Simulation summary

Co4Ga3Ge [Im-3m], double counting: fixed, bands: pbesol, kelvin: 600
functional: PBEsol+DMFT at 600 K with a fixed double counting, paramagnetic
DMFT gap in the paramagnetic phase: 0.0 eV
DMFT mass enhancement: 1.65
Sommerfeld parameter γ per f.u. in dynamical mean-field theory (DMFT): 46.7 mJ/(mol K²)
largest PM-state long-lived site magnetic moment along one axis calculated with DMFT: 0.31 μ_B
largest unscreened (instantaneous) local moment along one axis within DMFT: 1.38 μ_B

monoclinic Mn-Ga compound MnGa₆ [P2₁/m]
functional: PBEsol+DMFT at 600 K with a fixed double counting, paramagnetic
DMFT gap in the paramagnetic phase: 0.0 eV
DMFT mass enhancement: 2.70
Sommerfeld parameter γ per f.u. in dynamical mean-field theory (DMFT): 38.0 mJ/(mol K²)
largest unscreened (instantaneous) local moment along one axis within DMFT: 2.54 μ_B
largest PM-state long-lived site magnetic moment along one axis calculated with DMFT: 1.78 μ_B

trigonal palladium vanadium sulfide PdV₂S₆ [P3̄1m], double counting: fixed, bands: pbesol, kelvin: 600
functional: PBEsol+DMFT at 600 K with a fixed double counting, paramagnetic
DMFT gap in the paramagnetic phase: 0.0 eV
DMFT mass enhancement: 1.67
Sommerfeld parameter γ per f.u. in dynamical mean-field theory (DMFT): 45.6 mJ/(mol K²)
largest PM-state long-lived site magnetic moment along one axis calculated with DMFT: 0.78 μ_B
largest unscreened (instantaneous) local moment along one axis within DMFT: 1.88 μ_B

tetragonal Y-Fe-Al compound YFe₄Al₈ [I4/mmm], double counting: fixed, bands: r2scan, kelvin: 600
functional: r2SCAN+DMFT at 600 K with a fixed double counting, paramagnetic
DMFT gap in the paramagnetic phase: 0.0 eV
largest PM-state long-lived site magnetic moment along one axis calculated with DMFT: 0.90 μ_B
largest unscreened (instantaneous) local moment along one axis within DMFT: 1.88 μ_B